First-principles data

r²SCAN gives Al1 Ca2 Mg1 (Fm-3m) a plasma frequency ω_p of 4.64 eV, an RMS Fermi velocity of 7.08 ×10⁵ m/s and a ρλ of 16.3 ×10⁻¹⁶ Ω m².
r²SCAN predicts that Au2 Pd3 (P2_1/m) has a plasma frequency ω_p of 3.68 eV, an RMS Fermi velocity of 2.69 ×10⁵ m/s, a ρλ of 13.6 ×10⁻¹⁶ Ω m², an ω_p,min of 3.38 eV, a maximum plasma frequency of 4.09 eV and a resistivity scaling figure of merit ρλ for the best axis of 12.5 ×10⁻¹⁶ Ω m².